Calculated properties

Re3N2S3 in P-62m, hexagonal was studied in PET-OMAD-S (machine-learned potential), where its volume of the conventional unit cell equals 99.02 Å³ and its number of formula units Z equals 1.
Within DFT-LDA, TaTiO4 in Cmmm, orthorhombic is found to have a unit cell volume (Z = 2) of 129.2 Å³.
Within r²SCAN, K3TiOF5 in Cm, monoclinic is found to have a unit cell volume (20 atoms) of 330.4 Å³.
Cr3Si-type Mo3Si was studied in DFT-LDA, where its volume of the conventional unit cell (8 atoms) equals 113.3 Å³.
Within PET-OMat-S (machine-learned potential), SrHfP2O8 in P-3m1, trigonal is found to have a volume of the conventional unit cell (Z = 1) of 172.7 Å³.
4H-GaSe was studied in PBE+D3(BJ), where its unit cell volume (16 atoms) equals 391.7 Å³.
Within GGA-PBE, Nb is found to have a conventional cell volume (2 atoms) of 36.19 Å³.
Within r²SCAN, Mg2GeS4 in I-42m, tetragonal is found to have a conventional cell volume of 336.9 Å³, a number of formula units Z of 2 and a volume per atom of 24.07 Å³.
Sr3Si8P14 in P21/c was studied in r²SCAN, where its conventional cell volume equals 1082 Å³, its number of formula units Z equals 2 and its volume per atom equals 21.65 Å³.
Within r²SCAN, LiNbO2F2 in P21/c, monoclinic is found to have a volume of the unit cell of 271.0 Å³ and a number of formula units Z of 4.
Tl9AmSe6 in I4/m, tetragonal was studied in r2SCAN+rVV10, where its unit cell volume equals 915.8 Å³ and its number of atoms in the cell equals 32.
Zr2GeSiO8 in Cmmm, orthorhombic was studied in GGA-PBE, where its volume of the unit cell (24 atoms) equals 263.9 Å³.
Within OFR2, Mo6RhPd in Pm-3, cubic is found to have a cell volume (8 atoms) of 121.0 Å³.
AlPt5P in P4/mmm, tetragonal was studied in r2SCAN+SOC, where its unit cell volume equals 104.5 Å³ and its number of atoms in the cell equals 7.
Ti4CN3 in R-3m, rhombohedral was studied in r²SCAN, where its volume of the conventional unit cell (hexagonal axes, Z = 3) equals 231.4 Å³.
FeW3 in Fm-3m was studied in DFT-LDA, where its conventional cell volume (Z = 4) equals 229.3 Å³.
CdZn2S3 in Cm, monoclinic was studied in GGA-PBEsol, where its unit-cell volume (Z = 2) equals 252.0 Å³.
Within r²SCAN, Sr2InZrO6 in P21/c, monoclinic is found to have a unit-cell volume of 280.8 Å³, a number of atoms in the cell of 20 and a volume per atom of 14.04 Å³.
CaCdZn3Se5 in Imm2, orthorhombic was studied in MACE-MPA-0 (machine-learned potential), where its volume of the unit cell (Z = 2) equals 543.2 Å³.
Within GGA-PBEsol, CsRbSnCl6 in F-43m, cubic is found to have a conventional cell volume (Z = 4) of 1069 Å³ and a volume per atom of 29.69 Å³.
YAg2 in I4/mmm, tetragonal was studied in r2SCAN+rVV10, where its unit cell volume equals 125.2 Å³ and its number of formula units Z equals 2.
Within r²SCAN, BeHg6Te7 in R3m, rhombohedral is found to have a unit cell volume (hexagonal axes, Z = 3) of 1414 Å³.
Within r²SCAN, Fe4Rh3Pd in P4/nmm is found to have a unit cell volume (Z = 2) of 215.8 Å³ and a volume per atom of 13.49 Å³.
Ru9Hg3BC2 in P-3m1, trigonal was studied in SevenNet-0 (machine-learned potential), where its volume of the conventional unit cell (Z = 1) equals 214.5 Å³ and its volume per atom equals 14.30 Å³.
CdAl2O4 in R-3, rhombohedral was studied in r²SCAN, where its volume of the conventional unit cell (hexagonal axes) equals 1685 Å³ and its number of atoms in the cell equals 126.
Within PET-OMat-S (machine-learned potential), CoFe in Cmme is found to have a cell volume of 90.96 Å³, a number of formula units Z of 4 and a volume per atom of 11.37 Å³.
Within DFT-LDA, Al4N3P in Pmm2, orthorhombic is found to have a volume of the conventional unit cell of 96.25 Å³ and a number of formula units Z of 1.
Within r²SCAN, Li3NpTi2S6 in P-1, triclinic is found to have a unit cell volume of 431.8 Å³ and a number of atoms in the cell of 24.
Zr2Ni4GaSb in C2/m, monoclinic was studied in GGA-PBEsol, where its conventional cell volume (16 atoms) equals 237.8 Å³ and its volume per atom equals 14.86 Å³.
AuSc3N2 in P63/mmc, hexagonal was studied in r²SCAN, where its cell volume V equals 171.1 Å³, its number of formula units Z equals 2 and its volume per atom equals 14.26 Å³.
Ta3NbN4O4 in Cm was studied in GGA-PBE, where its unit cell volume equals 329.6 Å³ and its number of formula units Z equals 2.
AlBiO4 in P63mc was studied in GGA-PBEsol, where its volume of the unit cell (Z = 2) equals 309.7 Å³.